[r2SCAN] BaAu3Sb in Cmcm: volume of the conventional unit cell = 511.8 Å³, number of formula units Z = 4
[PET-OMat-S (machine-learned potential)] Bi2 Pt3 Zn3 in Pmm2, orthorhombic: volume of the conventional unit cell = 152.3 Å³, number of atoms in the cell = 8
[PET-OMat-S (machine-learned potential)] Al1 Ca2 Ga3 Zn4 in C222, orthorhombic: volume of the conventional unit cell = 390.6 Å³, number of formula units Z = 2
[GFN1-xTB (tight binding)] luzonite-type In0.25Ga0.75N: volume of the conventional unit cell (8 atoms) = 110.5 Å³